Computed values

Formula	Space group	Functional	Remark	Result
Ba7CuAl17Se32	P1	DFT-r2SCAN	-	density ρ 4.10 g cm⁻³; formation energy with respect to competing phases 47 meV per atom; atomisation energy per atom 4.20 eV atom⁻¹
Cm2MoO6	P212121	r2SCAN+U	-	density ρ 9.26 g cm⁻³; formation energy with respect to competing phases 54 meV per atom
GaCoF5	C2/c	r2SCAN+U	elastically unstable	density ρ 4.39 g cm⁻³
Na2SiSe3	Cmc21	DFT-r2SCAN	-	density ρ 3.10 g cm⁻³; formation energy with respect to competing phases 39 meV per atom; atomisation energy per atom 3.38 eV atom⁻¹